Simulation summary

We ran r2SCAN+U on VTaBa2O6 (space group I4/mmm) and found that its calculated E_gap is 0.75 eV.
When Ir5Ge7 (space group I4mm) is calculated with r2SCAN, the ΔE_f is -0.27 eV atom⁻¹.
We ran r2SCAN on MgSb2Se4 (space group Pnma) and found that its ΔE_f is -0.61 eV atom⁻¹.
When NiReF6 (space group R-3) is calculated with r2SCAN+U, the absolute value of the nuclear quadrupole coupling constant of rhenium is 105 MHz, the highest nuclear quadrupole resonance frequency of rhenium is 31.5 MHz, the EFG tensor eigenvalue V_zz for F is 13.2 ×10²¹ V/m² and the EFG asymmetry parameter η at the F site is 0.29.